Calculated properties

* orthorhombic Sc2SbS (space group Pnma): r²SCAN+rVV10 total spin moment 0.00 μB per formula unit
* Hf3TiO8 (space group Fmm2): DFT-r2SCAN total spin moment 0.00 μB per formula unit